| Crystal | Symmetry | Functional | Remark | Result |
|---|---|---|---|---|
| As4GeSiZn2 | I-4, No. 82 | HSE06 | - | volume of the unit cell (16 atoms) 355.2 Å³ |
| NiSiTa | F-43m, No. 216 | PBE | - | conventional cell volume 182.1 Å³; number of formula units Z 4 |
| AsBi3Cr | P4/nmm, No. 129 | r²SCAN+rVV10 | - | unit-cell volume 262.6 Å³; number of atoms in the cell 10 |
| Be2Ru | P6_3/mmc, No. 194 | PBEsol | - | unit cell volume (Z = 4) 112.2 Å³ |
| CoPZr | F-43m, No. 216 | MACE-MPA-0 (machine-learned potential) | - | conventional cell volume 184.3 Å³; number of atoms in the cell 12 |
| Ag5Hf | P4/mmm, No. 123 | LDA | - | cell volume (6 atoms) 99.93 Å³ |
| AsLiSr | P-6m2, No. 187 | r2SCAN | - | cell volume 72.42 Å³; number of formula units Z 1; volume per atom 24.14 Å³ |
| Al2AsIn6P7 | P3m1, No. 156 | GFN1-xTB (tight binding) | - | cell volume V 402.7 Å³; number of atoms in the cell 16 |
| hexagonal close-packed Ag | - | SCAN | - | unit-cell volume 34.16 Å³; number of atoms in the cell 2 |
| Cl6NbTi | Fm-3m, No. 225 | AM05 | - | conventional cell volume (32 atoms) 879.6 Å³ |
| CoF5Li2 | C2/c, No. 15 | r2SCAN | - | volume of the unit cell 325.8 Å³; number of atoms in the cell 32 |
| Sr3CrO6 | Cmc21 | r2SCAN | - | volume of the conventional unit cell (Z = 4) 690.0 Å³ |
| Sc2InN3 | Immm | LDA | - | unit cell volume 137.1 Å³; number of formula units Z 2 |
| rock-salt SSc | - | r2SCAN | - | cell volume V (8 atoms) 142.0 Å³ |
| ZrTiCS | P63mc | r2SCAN | - | conventional cell volume 112.0 Å³; number of atoms in the cell 8 |
| BLiZn3 | P6/mmm, No. 191 | PBE | - | unit cell volume 139.1 Å³; number of formula units Z 2; volume per atom 13.91 Å³ |
| Li2MnO3 | C2/m, No. 12 | LDA | not the ground state; doubtful: it relaxed to a cell whose proportions differ from the given one's by over 8% | conventional cell volume (24 atoms) 239.2 Å³; volume per atom 9.966 Å³ |
| C2GeSi2 | R3m, No. 160 | r²SCAN+rVV10 | - | conventional cell volume (hexagonal axes) 377.8 Å³; number of formula units Z 6 |
| Ag4IClBr2 | I-4 | HISS | - | volume of the unit cell 500.2 Å³; number of formula units Z 2 |
| alpha-GeSe | - | LDA | - | volume of the unit cell 171.0 Å³; number of formula units Z 4; volume per atom 21.38 Å³ |
| AuInSn | P6_3mc, No. 186 | PBEsol | - | unit cell volume 142.9 Å³; number of formula units Z 2 |
| TiCuAl | P3m1 | PET-OMAD-S (machine-learned potential) | - | cell volume (3 atoms) 43.04 Å³; volume per atom 14.35 Å³ |
| Pt2SnTi | Fm-3m, No. 225 | r²SCAN+rVV10 | - | conventional cell volume (16 atoms) 266.9 Å³; volume per atom 16.68 Å³ |
| Mg2BeHg3Se3Te3 | Cm | HISS | - | unit cell volume 687.5 Å³; number of formula units Z 2 |
| C8H4F2O2 | C2/c, No. 15 | SevenNet-0+D3(BJ) (machine-learned potential) | doubtful: it relaxed to a cell whose proportions differ from the given one's by over 8% | volume of the unit cell 755.7 Å³; number of atoms in the cell 64; volume per atom 11.81 Å³ |
| As2BaNiV | I-4m2, No. 119 | MACE-MPA-0 (machine-learned potential) | - | unit cell volume 212.4 Å³; number of atoms in the cell 10 |
| 2H delafossite CuO2Y | - | r²SCAN+U+rVV10 | - | conventional cell volume 121.8 Å³; number of formula units Z 2; volume per atom 15.22 Å³ |
| GaHf2Nb | P4/mmm, No. 123 | r2SCAN | - | volume of the unit cell (4 atoms) 76.41 Å³; volume per atom 19.10 Å³ |
| AgI2Li4N | Immm, No. 71 | PET-MAD-S 1.6 (machine-learned potential) | - | conventional cell volume (16 atoms) 339.0 Å³ |
| Co3Cu2NiPt6 | C2/m, No. 12 | HSE12 | - | unit-cell volume 336.5 Å³; number of formula units Z 2; volume per atom 14.02 Å³ |
| Au2Ga2Sb | I4/mmm | PBEsol | - | conventional cell volume (10 atoms) 193.2 Å³ |
| CoNi2PtSi2 | P4mm, No. 99 | r2SCAN | doubtful: a missing or small moment may come from starting with too little spin, or none | unit-cell volume 71.21 Å³; number of formula units Z 1 |